Simulation summary

DD-RSH-CAM predicts that hydrogen in an interstitial position (H(i)) in monoclinic calcium pyrotantalate (C2/m) has a charge-state transition level (+1/-1) referenced to the VBM of 5.84 eV and a charge-state transition level (+1/-1) under the CBM of 2.54 eV.
RPBE gives defect chalcopyrite ZnGa2Se4 (I-4) a calculated minimum direct band gap of 1.41 eV. Experiment gives it a band gap of 2.2 eV (defect chalcopyrite, 298 K, approximate).
r2SCAN+U predicts that LaFeO4 (I41/amd) has a Bader volume averaged over La sites of 17.7 Å3, a Bader volume averaged over Fe sites of 8.5 Å3 and a Bader volume averaged over O sites of 16.0 Å3.
r2SCAN+rVV10 with HSE06 band edges predicts that hydrogen in an interstitial position (H(i)) in rhombohedral PtO2N2 (R-3m) has a zero-phonon line for hole capture in charge state 0 of 2.17 eV and a dFC (hole capture, initial charge state 0) of 1.66 eV.